DFT results

- tetragonal Ba8Y4CuW3O24 [I4/mmm]: r2SCAN+U average volume of barium atoms by Bader partitioning 23.0 Å^3, average volume of yttrium atoms by Bader partitioning 11.9 Å^3, average volume of copper atoms by Bader partitioning 8.9 Å^3, average volume of tungsten atoms by Bader partitioning 8.4 Å^3, average volume of oxygen atoms by Bader partitioning 13.9 Å^3
- orthorhombic Sc3Cu [Immm]: r²SCAN average volume of scandium atoms by Bader partitioning 15.9 Å^3, average volume of copper atoms by Bader partitioning 29.9 Å^3
- tetragonal Mg3Ag12In [P4/mmm]: r²SCAN average volume of magnesium atoms by Bader partitioning 6.2 Å^3, average volume of silver atoms by Bader partitioning 20.5 Å^3, average volume of indium atoms by Bader partitioning 18.4 Å^3
- monoclinic KBBr3 [P21/c]: r2SCAN+rVV10 average volume of potassium atoms by Bader partitioning 21.5 Å^3, average volume of boron atoms by Bader partitioning 5.7 Å^3, average volume of bromine atoms by Bader partitioning 36.4 Å^3
- triclinic MgSO4·5H2O [P-1]: r2SCAN+rVV10 average volume of magnesium atoms by Bader partitioning 4.6 Å^3, average volume of hydrogen atoms by Bader partitioning 1.8 Å^3, average volume of sulfur atoms by Bader partitioning 3.4 Å^3, average volume of oxygen atoms by Bader partitioning 16.5 Å^3
- trigonal CeAl2Ge2 [P-3m1]: r²SCAN average volume of cerium atoms by Bader partitioning 22.6 Å^3, average volume of aluminum atoms by Bader partitioning 9.8 Å^3, average volume of germanium atoms by Bader partitioning 34.0 Å^3
- Sc2Pd2In [P4/mbm]: r²SCAN average volume of scandium atoms by Bader partitioning 11.1 Å^3, average volume of palladium atoms by Bader partitioning 23.8 Å^3, average volume of indium atoms by Bader partitioning 25.1 Å^3
- hexagonal Ag3Au3Al2 [P-62m]: r²SCAN average volume of silver atoms by Bader partitioning 17.4 Å^3, average volume of gold atoms by Bader partitioning 22.9 Å^3, average volume of aluminum atoms by Bader partitioning 7.2 Å^3
- Tl3Mo10O30 [C2/m]: r2SCAN+U average volume of thallium atoms by Bader partitioning 29.6 Å^3, average volume of molybdenum atoms by Bader partitioning 9.3 Å^3, average volume of oxygen atoms by Bader partitioning 14.5 Å^3
- orthorhombic Pd3Te2 [Ibam]: r²SCAN average volume of palladium atoms by Bader partitioning 17.8 Å^3, average volume of tellurium atoms by Bader partitioning 23.4 Å^3
- monoclinic Cu2O(SeO4) [C2/c]: r2SCAN+U average volume of copper atoms by Bader partitioning 9.8 Å^3, average volume of selenium atoms by Bader partitioning 8.0 Å^3, average volume of oxygen atoms by Bader partitioning 13.1 Å^3
- Gd2Ag [I4/mmm]: r²SCAN average volume of gadolinium atoms by Bader partitioning 25.5 Å^3, average volume of silver atoms by Bader partitioning 30.7 Å^3
- C15H15CuN2O6P [P-1]: r2SCAN+rVV10 average volume of nitrogen atoms by Bader partitioning 13.1 Å^3, average volume of hydrogen atoms by Bader partitioning 5.4 Å^3, average volume of copper atoms by Bader partitioning 10.4 Å^3, average volume of carbon atoms by Bader partitioning 9.8 Å^3, average volume of phosphorus atoms by Bader partitioning 3.4 Å^3, average volume of oxygen atoms by Bader partitioning 17.1 Å^3
- triclinic C10H16BrN2O2S4Sb [P-1]: r2SCAN+rVV10 average volume of nitrogen atoms by Bader partitioning 10.6 Å^3, average volume of hydrogen atoms by Bader partitioning 6.3 Å^3, average volume of antimony atoms by Bader partitioning 25.5 Å^3, average volume of carbon atoms by Bader partitioning 7.8 Å^3, average volume of oxygen atoms by Bader partitioning 14.0 Å^3, average volume of sulfur atoms by Bader partitioning 28.7 Å^3
- tetragonal Zr2Fe2RhIrAl2 [P-4m2]: r²SCAN average volume of zirconium atoms by Bader partitioning 12.0 Å^3, average volume of iron atoms by Bader partitioning 15.3 Å^3, average volume of rhodium atoms by Bader partitioning 22.6 Å^3, average volume of iridium atoms by Bader partitioning 25.8 Å^3, average volume of aluminum atoms by Bader partitioning 7.2 Å^3
- hexagonal MgHf4SnC2 [P-6m2]: r²SCAN average volume of magnesium atoms by Bader partitioning 10.9 Å^3, average volume of hafnium atoms by Bader partitioning 18.9 Å^3, average volume of tin atoms by Bader partitioning 27.3 Å^3, average volume of carbon atoms by Bader partitioning 14.2 Å^3
- triclinic C12H10ClN3O4 [P-1]: r2SCAN+rVV10 average volume of carbon atoms by Bader partitioning 9.6 Å^3, average volume of hydrogen atoms by Bader partitioning 4.7 Å^3, average volume of oxygen atoms by Bader partitioning 17.2 Å^3, average volume of nitrogen atoms by Bader partitioning 11.8 Å^3, average volume of chlorine atoms by Bader partitioning 26.0 Å^3
- monoclinic Na3Li2ReO6 [C2/m]: r²SCAN average volume of sodium atoms by Bader partitioning 7.5 Å^3, average volume of lithium atoms by Bader partitioning 3.0 Å^3, average volume of rhenium atoms by Bader partitioning 8.6 Å^3, average volume of oxygen atoms by Bader partitioning 14.5 Å^3
- tetragonal Ag5CoF8 [I-4]: r2SCAN+U average volume of silver atoms by Bader partitioning 16.3 Å^3, average volume of cobalt atoms by Bader partitioning 9.4 Å^3, average volume of fluorine atoms by Bader partitioning 11.5 Å^3
- ZrWSi [Pnma]: r²SCAN average volume of zirconium atoms by Bader partitioning 13.9 Å^3, average volume of tungsten atoms by Bader partitioning 18.8 Å^3, average volume of silicon atoms by Bader partitioning 17.8 Å^3
- tetragonal Pd2Cu3 [P4/mmm]: r²SCAN average volume of palladium atoms by Bader partitioning 15.6 Å^3, average volume of copper atoms by Bader partitioning 11.1 Å^3
- triclinic C10H10N4S [P-1]: r2SCAN+rVV10 average volume of carbon atoms by Bader partitioning 9.8 Å^3, average volume of hydrogen atoms by Bader partitioning 6.0 Å^3, average volume of nitrogen atoms by Bader partitioning 13.1 Å^3, average volume of sulfur atoms by Bader partitioning 30.7 Å^3
- monoclinic RhOF [P21]: r²SCAN average volume of rhodium atoms by Bader partitioning 12.6 Å^3, average volume of oxygen atoms by Bader partitioning 11.1 Å^3, average volume of fluorine atoms by Bader partitioning 11.0 Å^3
- NaAuS [Ccce]: r²SCAN average volume of sodium atoms by Bader partitioning 9.7 Å^3, average volume of gold atoms by Bader partitioning 29.0 Å^3, average volume of sulfur atoms by Bader partitioning 30.3 Å^3